First-principles data

* tetragonal monostrontium ruthenate [#140]: r2SCAN relative change in cell parameter a (%) for a relative volume change of 1% 0.36, percent expansion of the c axis for 1% volume expansion 0.28
* FeN2 [Pnnm]: r2SCAN relative change in cell parameter a (%) for a relative volume change of 1% 0.25, per cent change in b-axis length for a unit-cell volume change of 1 per cent 0.28, percent expansion of the c axis for 1% volume expansion 0.47
* hafnium tin carbide MAX phase [#194]: r2SCAN relative change in cell parameter a (%) for a relative volume change of 1% 0.37, percent expansion of the c axis for 1% volume expansion 0.26
* La2NTeF [I-4m2]: r2SCAN relative change in cell parameter a (%) for a relative volume change of 1% 0.28, percent expansion of the c axis for 1% volume expansion 0.45